1. Sr5Zn2Sn5 (C2/m): DFT-r2SCAN ρλ along the worst axis 610 ×10⁻¹⁶ Ω m²
2. Sr3Zn4Ge4 (Immm): DFT-r2SCAN ρλ along the worst axis 181 ×10⁻¹⁶ Ω m²
3. Mg2Ru2In (Cmmm): DFT-r2SCAN ρλ along the worst axis 52.2 ×10⁻¹⁶ Ω m²
4. V5Al8 (Cm): DFT-r2SCAN ρλ along the worst axis 55.7 ×10⁻¹⁶ Ω m², spin polarization P of the electric current -14 %
5. NiAgIn (Cmcm): DFT-r2SCAN ρλ along the worst axis 11.9 ×10⁻¹⁶ Ω m²
6. Ca2AuSi3 (Fmmm): DFT-r2SCAN ρλ along the worst axis 106 ×10⁻¹⁶ Ω m²
7. Hf2Mo3B4 (Pnma): DFT-r2SCAN ρλ along the worst axis 46.2 ×10⁻¹⁶ Ω m²
8. BaLa3Mn4O12 (Pmm2): r2SCAN+U ρλ along the worst axis 37.4 ×10⁻¹⁶ Ω m², spin polarization P of the electric current 100 %
9. RhCuSn4 (I4/mcm): DFT-r2SCAN ρλ along the worst axis 38.3 ×10⁻¹⁶ Ω m²
10. MgNi3In2 (Cmmm): DFT-r2SCAN ρλ along the worst axis 9.59 ×10⁻¹⁶ Ω m²
11. Y4BiSe3 (Cmmm): r2SCAN+rVV10 ρλ along the worst axis 27.2 ×10⁻¹⁶ Ω m²
12. Y2Ni3 (Cmce): DFT-r2SCAN ρλ along the worst axis 23.1 ×10⁻¹⁶ Ω m²